DFT results

tetragonal magnesium gallium telluride (MgGa2Te4) in P-42m, #111 by HSE => calculated bandgap 1.5 eV
Co2Al9(101) [P21/c]/TaSi2(0001) [P6422] interface by r2SCAN+rVV10 => work of separation (WoS) 3.45 J/m², closest atomic contact across the interface 2.14 angstrom